Computed values

formula & symmetry & functional & volume of the unit cell (Z = 2) [Å³] & volume per atom [Å³] \\
\hline
Ca2Ta2NiPd11 & I4/mmm & PBEsol & 495.7 & 15.49 \\